Simulation summary

[r2SCAN] niobium tin carbide MAX phase (P63/mmc): unit cell volume (8 atoms) = 127.3 Å³
[PBE0] double perovskite Sr2CaWO6 (P21/c): unit cell volume = 276.6 Å³, number of atoms in the cell = 20, volume per atom = 13.83 Å³
[r2SCAN] potassium lanthanum sulfide (KLaS2) (R-3m): unit cell volume (hexagonal axes, 12 atoms) = 349.9 Å³
[r2SCAN] Cu7P (Fm-3m): unit cell volume = 370.9 Å³, number of formula units Z = 4
[MACE-MPA-0 (machine-learned potential)] Co2AlIn (P-3m1): unit cell volume = 161.4 Å³, number of formula units Z = 3
[TPSS] CrAl5 (P6322): unit cell volume = 173.6 Å³, number of atoms in the cell = 12
[r2SCAN] LaRhGa5 (P4/mmm): unit cell volume = 136.0 Å³, number of atoms in the cell = 7
[PET-MAD-S 1.6 (machine-learned potential)] Ag10P2S8I3Cl (Cm): unit cell volume = 1119 Å³, number of formula units Z = 2
[r2SCAN] TiAu2Zn (P4/mmm): unit cell volume = 65.20 Å³, number of atoms in the cell = 4
[MACE-MPA-0 (machine-learned potential)] MgAg2SiTe4 (I-42m): unit cell volume (Z = 2) = 517.1 Å³, volume per atom = 32.32 Å³
[r2SCAN] β-cadmium orthotellurate: unit cell volume (hexagonal axes, 60 atoms) = 813.0 Å³
[PBEsol] CdZn2S2Se (Imm2): unit cell volume (12 atoms) = 262.3 Å³
[PET-OMat-S (machine-learned potential)] YCoAl2 (Cmcm): unit cell volume = 283.6 Å³, number of formula units Z = 4
[PBEsol] chalcopyrite zinc silicon nitride: unit cell volume (Z = 4) = 163.4 Å³
[r2SCAN] MoAl2 (I4/mmm): unit cell volume = 91.07 Å³, number of formula units Z = 2
[BEEF-vdW] TiTa2W (C2): unit cell volume (Z = 2) = 138.9 Å³, volume per atom = 17.36 Å³
[SOGGA] ScTiFe2Re2 (Imm2): unit cell volume = 173.6 Å³, number of formula units Z = 2, volume per atom = 14.47 Å³
[PBE] Sn2PbP2 (P-4m2): unit cell volume = 127.6 Å³, number of atoms in the cell = 5, volume per atom = 25.52 Å³
[PBE] NiSi2 (Fm-3m): unit cell volume (Z = 4) = 161.3 Å³
[HSE06] LiCuInAlTe4 (I-4): unit cell volume = 481.9 Å³, number of formula units Z = 2
[MACE-MPA-0 (machine-learned potential)] alpha-Sr2VO4 (I4/mmm): unit cell volume = 192.4 Å³, number of formula units Z = 2
[r2SCAN] Zr7B3 (P21/m): unit cell volume (Z = 2) = 351.0 Å³
[PBEsol] MgNiP (I4/mmm): unit cell volume (12 atoms) = 166.3 Å³, volume per atom = 13.86 Å³
[MACE-MPA-0 (machine-learned potential)] Pt5Cu7 (Cmmm): unit cell volume (24 atoms) = 328.6 Å³
[SevenNet-l3i5 (machine-learned potential)] GeSi3C3Sn (P3m1): unit cell volume (8 atoms) = 114.2 Å³
[r2SCAN] Mg9W12(OH)2S24IBr9Cl6 (P3): unit cell volume (65 atoms) = 1453 Å³
[PET-OMAD-S (machine-learned potential)] Ba2GeSe4 (P21/m): unit cell volume (Z = 2) = 421.5 Å³
[r2SCAN+rVV10] KBa4Bi3O (I4/mcm): unit cell volume = 1349 Å³, number of formula units Z = 4
[MACE-MPA-0 (machine-learned potential)] TiSn3O8 (R-3): unit cell volume (hexagonal axes) = 398.0 Å³, number of formula units Z = 3, volume per atom = 11.05 Å³
[PBEsol] antiperovskite Sr3NSb: unit cell volume (Z = 1) = 135.1 Å³
[r2SCAN] Sr3Ga8 (Immm): unit cell volume (Z = 2) = 513.3 Å³
[EAM (force field)] Ta5Pd (P4/mmm): unit cell volume (6 atoms) = 107.4 Å³